Simulation summary

Within r2SCAN, CaLa2PdPt2Sn3 (space group Amm2, #38) is found to have a cell volume V (18 atoms) of 419.9 Å³. Pd3Te2 (space group R32, #155) was studied in r2SCAN, where its cell volume (hexagonal axes) equals 323.1 Å³, its number of atoms in the cell equals 15 and its volume per atom equals 21.54 Å³. zirconium disulfide (space group Pca2_1, #29) was studied in GFN1-xTB (tight binding), where its unit-cell volume (Z = 4) equals 244.5 Å³. Within PBEsol, Cu3Al (space group C2/m, #12) (remark: doubtful: it relaxed to a cell whose proportions differ from the given one's by over 8%) is found to have a volume of the unit cell (Z = 2) of 95.90 Å³.